Simulation summary

## Te2O5 [P21/c]
HSE06 hybrid DFT results
lattice thermal conductivity along a at 300 K by the Boltzmann equation in HSE06: 6.00 W/(m K)
lattice thermal conductivity along b at 300 K by the Boltzmann equation in HSE06: 7.77 W/(m K)
lattice thermal conductivity along c at 300 K by the Boltzmann equation in HSE06: 1.94 W/(m K)
free path beyond which half of the heat is carried at 300 K by the Boltzmann equation in HSE06: 21.0 nm
mean lattice thermal conductivity with one isotope of each element at 300 K by the Boltzmann equation in HSE06: 5.30 W/(m K)
share of the heat-carrying phonons' scattering that is by four-phonon collisions at 300 K by the Boltzmann equation in HSE06: 11.1 %

## rhombohedral Zn2InSbO6 [R3]
HSE06 hybrid DFT results
lattice thermal conductivity along a at 300 K by the Boltzmann equation in HSE06: 5.08 W/(m K)
lattice thermal conductivity along b at 300 K by the Boltzmann equation in HSE06: 5.08 W/(m K)
lattice thermal conductivity along c at 300 K by the Boltzmann equation in HSE06: 4.85 W/(m K)
free path beyond which half of the heat is carried at 300 K by the Boltzmann equation in HSE06: 36.7 nm
mean lattice thermal conductivity with one isotope of each element at 300 K by the Boltzmann equation in HSE06: 5.04 W/(m K)
share of the heat-carrying phonons' scattering that is by four-phonon collisions at 300 K by the Boltzmann equation in HSE06: 12.0 %

## orthorhombic lithium metahafnate (Li2HfO3) [Cmmm]
HSE06 hybrid DFT results
lattice thermal conductivity along a at 300 K by the Boltzmann equation in HSE06: 15.09 W/(m K)
lattice thermal conductivity along b at 300 K by the Boltzmann equation in HSE06: 5.35 W/(m K)
lattice thermal conductivity along c at 300 K by the Boltzmann equation in HSE06: 17.82 W/(m K)
free path beyond which half of the heat is carried at 300 K by the Boltzmann equation in HSE06: 77.4 nm
mean lattice thermal conductivity with one isotope of each element at 300 K by the Boltzmann equation in HSE06: 12.82 W/(m K)
share of the heat-carrying phonons' scattering that is by four-phonon collisions at 300 K by the Boltzmann equation in HSE06: 15.6 %

## HgAl4As4S [R3m]
HSE06 hybrid DFT results
lattice thermal conductivity along a at 300 K by the Boltzmann equation in HSE06: 12.75 W/(m K)
lattice thermal conductivity along b at 300 K by the Boltzmann equation in HSE06: 12.75 W/(m K)
lattice thermal conductivity along c at 300 K by the Boltzmann equation in HSE06: 2.25 W/(m K)
free path beyond which half of the heat is carried at 300 K by the Boltzmann equation in HSE06: 38.0 nm
mean lattice thermal conductivity with one isotope of each element at 300 K by the Boltzmann equation in HSE06: 9.27 W/(m K)
share of the heat-carrying phonons' scattering that is by four-phonon collisions at 300 K by the Boltzmann equation in HSE06: 17.0 %

## monoclinic Sr5CaO6 [C2/m]
HSE06 hybrid DFT results
lattice thermal conductivity along a at 300 K by the Boltzmann equation in HSE06: 6.34 W/(m K)
lattice thermal conductivity along b at 300 K by the Boltzmann equation in HSE06: 5.26 W/(m K)
lattice thermal conductivity along c at 300 K by the Boltzmann equation in HSE06: 6.08 W/(m K)
free path beyond which half of the heat is carried at 300 K by the Boltzmann equation in HSE06: 52.1 nm
mean lattice thermal conductivity with one isotope of each element at 300 K by the Boltzmann equation in HSE06: 5.79 W/(m K)
share of the heat-carrying phonons' scattering that is by four-phonon collisions at 300 K by the Boltzmann equation in HSE06: 8.6 %